DFT results

When GaSiAs [#44] is calculated with r2SCAN+rVV10, the unit cell volume (Z = 4) is 260.0 Å³ and the volume per atom is 21.67 Å³.

We ran DFT-PBE on ZnPbPSb [#25] and found that its unit cell volume (4 atoms) is 116.3 Å³.